DFT results

When Mn8Co (I4/mmm, tetragonal) is calculated with r²SCAN, the cell volume is 252.5 Å³, the number of formula units Z is 2 and the volume per atom is 14.03 Å³. When Ca2ZrNbO6 (I4/m, tetragonal) is calculated with SevenNet-l3i5 (machine-learned potential), the unit cell volume (Z = 2) is 264.0 Å³. We ran r2SCAN+D3(BJ)-ATM+SOC on Na2ThBr2I4 (C2/m, monoclinic) (remark: doubtful: it relaxed to a cell whose proportions differ from the given one's by over 8%) and found that its unit cell volume is 741.3 Å³ and its number of atoms in the cell is 18. We ran MS2 on antiperovskite Ca3SnO and found that its unit-cell volume (Z = 1) is 112.7 Å³. When La2CF (R-3m, rhombohedral) is calculated with PBEsol, the cell volume (hexagonal axes) is 226.9 Å³ and the number of atoms in the cell is 12. We ran PBE on CsBaLuCl6 (P312, trigonal) and found that its unit cell volume (9 atoms) is 367.9 Å³ and its volume per atom is 40.88 Å³. When InGa7Se6S2 (P3m1) is calculated with PET-OMAD-S+D3(BJ) (machine-learned potential), the cell volume is 362.9 Å³ and the number of atoms in the cell is 16. We ran r2SCAN+rVV10 on ScC2O4Br3 (C2/m) and found that its volume of the conventional unit cell (40 atoms) is 854.8 Å³ and its volume per atom is 21.37 Å³. When Pt2Si (I4/mmm, tetragonal) is calculated with rev-vdW-DF2, the cell volume (Z = 2) is 94.19 Å³. When Ba3SSe2 (Immm, orthorhombic) is calculated with SCAN+rVV10, the unit-cell volume is 419.6 Å³ and the number of formula units Z is 2. When W2AlInO8 (Cm, monoclinic) is calculated with PBEsol, the cell volume V (24 atoms) is 260.9 Å³. We ran r²SCAN on Mn2GeO6 (P4_2/mnm, tetragonal) and found that its cell volume V (Z = 2) is 166.3 Å³.